Calculated properties

formula	symmetry	system	functional	remark	result
SrMnNiAs$_{2}$	#119	-	DFT-r2SCAN	-	manganese site moment 3.52 μ_B; nickel site moment -0.43 μ_B; arsenic site moment -0.11 μ_B
Sr$_{2}$YFeO$_{5}$	#36	at 600 K	r2SCAN+U	-	lattice contribution to the thermal conductivity along a within one grain of size 100 nm 2.6 W/mK; b-axis κ$_{ph}$ within one 100 nm crystallite 1.6 W/mK; intragranular κ$_{lat}$ along the c axis (grain size 100 nm) 1.2 W/mK
Sr2(SO3)(SO4)	Cm	-	DFT-HSE06	-	clamped-ion dielectric permittivity ε(∞) 2.56; refr. index 1.60; birefringence Δn 0.062; sub-bandgap reflectance 0.053; electronic polarizability 13.4 Å³ per formula unit
Ba2AgSbO6	I4/m	-	r2SCAN + SOC	The undoped crystal's own electrons and holes change the coefficient by 10 μV/K or more up to 10¹⁸ per cm³ at 600 K and up to 10²⁰ at 900 K, and the second set's often at heavier doping and lower temperature too. Those values, of which some even have their sign reversed, hang on the gap, and on giving electrons and holes the same relaxation time. r2SCAN usually makes a gap too narrow. HSE06 gives these bands a gap of 1.86 eV	intrinsic thermopower at 600 K -226 uV/K; intrinsic thermopower at 900 K -200 uV/K